Simulation summary

Formula	Space group	System	Method	Mobility of holes along the most favourable axis, computed using full matrix elements [cm²/(V s)]	Basal-plane μ_p [cm²/(V s)]	μ_h along c (tetragonal, trigonal or hexagonal) [cm²/(V s)]	μ(m*_DOS/m_0)^(3/2) for holes [cm²/(V s)]	Hole momentum relaxation time [fs]	Magnitude of the Seebeck coefficient at a hole concentration of 10¹⁸ cm⁻³ in that model [μV K⁻¹]
hexagonal Ga2SeS	No. 186	carriers: holes	PBEsol, with HSE06's band energies	180	33	180	61	22	420